Crystal, Symmetry, Case, Theory, Remark, Result
La₂Ti₂O₇, #4, -, r2SCAN meta-GGA, -, elastic constant (C46) 1.0 GPa
NiBiTe, #31, -, SevenNet-0 (machine-learned potential), -, shear modulus (Hill average) 10.97 GPa; Young's modulus (Hill average) 31.29 GPa; Poisson's ratio (Hill average) 0.426; longitudinal speed of sound in a polycrystal 3.026 km/s; transverse speed of sound in a polycrystal 1.086 km/s; elastic Debye temperature 128.2 K
VS₄I, #2, -, r2SCAN+rVV10, -, states at the Fermi level 0.31 per eV per atom
Ca6CuSb2, P-62m, -, r2SCAN+rVV10, -, permittivity at 633 nm (ε1) -2.6; permittivity at 633 nm (ε2) 8.1
TlK₂InCl₄, #10, -, r2SCAN meta-GGA, -, formation energy -1.6 eV per atom
V₆GaSn, #200, -, r2SCAN meta-GGA, -, interband ε2 (3 eV) 20; interband ε2 (5 eV) 9.1
hexagonal CsNiF₃, -, -, r2SCAN+U, -, mean phonon frequency (Cs) 58 cm-1; mean phonon frequency (Ni) 235 cm-1; mean phonon frequency (F) 273 cm-1
Li₄GeO₄, #63, Oᵢ defect, r2SCAN with HSE06 band edges, further charges may be stable, transition level above valence band (+1/0) 1.13 eV; transition level below conduction band (+1/0) 5.06 eV; transition level above valence band (0/-2) 3.72 eV; transition level below conduction band (0/-2) 2.47 eV
RhPtIn₄, #123, -, r2SCAN meta-GGA, -, shear modulus 31.3 GPa; Young's modulus 85.5 GPa; Poisson ratio 0.37; density 9.76 g/cm³; hydrostatic bulk modulus 107 GPa; universal anisotropy index 0.02
Na₃Mg₂TcO₆, #12, -, r2SCAN meta-GGA, -, other spins edge below the valence band top 1.68 eV; other spins edge above the conduction band bottom 0.84 eV
matlockite-type BaHBr, -, -, r2SCAN+rVV10, -, bulk over shear modulus 1.85; longitudinal sound speed 3.51 km/s; transverse sound speed 1.97 km/s; mean sound speed 2.19 km/s; Debye temperature 223 K; minimum lattice thermal conductivity 0.49 W/(m K)
copper (100) [Fm-3m] grown on barium tungstate (001) [I4₁/a], -, -, r2SCAN+rVV10, -, shortest distance across 2.10 Å; interface dipole 1.21 eV
Ba₂V₃O₉, #4, "+1% biaxial strain parallel to (001), zero out-of-plane strain", HSE06 hybrid DFT, -, "largest spin moment on one atom 0.781 μB; energy relative to the unstrained cell 1.218 meV/atom; mean in-plane stress, positive in tension 1.270 GPa"
Ti2Ga, P63/mmc, -, r2SCAN meta-GGA, -, bulk modulus 119 GPa
YPS₄, #142, "Va_Y defect, Wyck. 8a, frac. coords. 0 0.25 0.38", r2SCAN with HSE06 band edges, further charges may be stable, unpaired electrons (charge +1) 0.00; unpaired electrons (charge -1) 0.00; unpaired electrons (charge -2) 1; unpaired electrons (charge -3) 0.00
MgCr₂Pd₈, #12, -, r2SCAN meta-GGA, -, bulk modulus 155 GPa